DFT (r2SCAN) predicts that kappa-Hf₉SV₄ has an energy above hull of 24 meV/atom, a cohesive energy of 5.86 eV/atom, a states at Fermi level of 0.99 per eV per atom, an unenhanced Sommerfeld coefficient of 32.6 mJ/(mol K²), a density of 11.51 g/cm³ and a formation energy with spin-orbit coupling of -0.232 eV/atom.
DFT (r2SCAN) gives Ni₁₅Si₄V in P4/mmm an energy above hull of 3 meV/atom, a cohesive energy of 5.05 eV/atom, a states at Fermi level of 0.28 per eV per atom, an unenhanced Sommerfeld coefficient of 13.0 mJ/(mol K²) and a density of 8.26 g/cm³.
PBEsol+DMFT gives a (111) film of Mn8N (about 8 Å thick, with Ni for the outermost Mn) an electronic heat capacity coefficient γ of 53.046 mJ/(mol K²).
DFT (r2SCAN) predicts that Ag2ZnF8 in P21/c has an isochoric heat capacity (50 K) of 58 J/(mol K), an isochoric heat capacity (100 K) of 125 J/(mol K), an isochoric heat capacity (200 K) of 199 J/(mol K), an isochoric heat capacity (298 K) of 232 J/(mol K), an isochoric heat capacity (600 K) of 262 J/(mol K) and an isochoric heat capacity (1000 K) of 270 J/(mol K).